Simulation summary

With PBE, we obtain for PtNiGeSi (Pmn21) a cell volume V (Z = 2) of 117.1 Å³. With PBEsol, we obtain for Al7PAs4Sb2 (R3m) a cell volume V (hexagonal axes) of 1016 Å³, a number of formula units Z of 3 and a volume per atom of 24.19 Å³. With PBE+U, we obtain for KCrO2F (P21/m) a cell volume V (Z = 2) of 193.6 Å³ and a volume per atom of 19.36 Å³. Calculations on TbMnO3 (Pnma) with r2SCAN+D3 yield a cell volume V of 224.8 Å³ and a number of formula units Z of 4.